DFT results

DFT-r2SCAN run on Y2Co2Si2C (C2/m) finished: D_calc = 5.65 g/cm^3, signed distance to the hull of all other phases (positive above) = 1 meV per atom, energy of cohesion = 5.63 eV atom⁻¹, DOS(E_F) = 0.50 per eV per atom
r2SCAN+rVV10 with HSE06 band edges run on monoclinic zinc metasilicate (010)/tetragonal copper aluminum disulfide (101) finished: VBM of the film relative to the substrate = -2.81 eV, CBM of the film relative to the substrate = -0.393 eV
DFT-HSE06 run on Sr2Mg5Si3 (P4mm) (remark: doubtful: it includes the strain energy of another functional's geometry) finished: formation energy = -0.29 eV atom⁻¹
DFT-HSE06 run on Sc2AuIn (P4/mmm) finished: average volume per atom = 21.0 Å³/atom
DFT-HSE06 run on Pb2CuPaS5 (Cmc2_1) finished: theoretical direct band gap = 1.98 eV, theoretical E_gap with SO coupling = 1.44 eV, theoretical direct gap E_g,dir with spin-orbit coupling included = 1.67 eV
DFT-HSE06 run on ZrHSI (R3m) finished: theoretical direct band gap = 2.85 eV, theoretical E_gap with SO coupling = 2.48 eV, theoretical direct gap E_g,dir with spin-orbit coupling included = 2.75 eV
DD-RSH-CAM run on BaTa2O6 (P-31m), interstitial O (remark: further charges may be stable) finished: (0/2−) CTL above the VBM = 4.01 eV, (0/2−) CTL below the CBM = 3.62 eV
DFT-PBEsol run on SnGeSi4 (I-4m2) finished: K_0 = 77 GPa